Zr3CuPtNiAl3 (space group P-6) by DFT-HSE06 (remark: doubtful: it includes the strain energy of another functional's geometry) -> formation energy -0.79 eV/atom
Nb3Mo(PO4)6 (space group R3) by r2SCAN+U -> Curie temperature 0.48 K, mean field temperature 0.64 K, Curie Weiss temperature 0.64 K, magnon bandwidth 0.15 meV